Formula	Space group	Theory	Cell volume [Å³]	Number of atoms in the cell
HfIrGe	Pnma	DFT-r2SCAN	197.2	12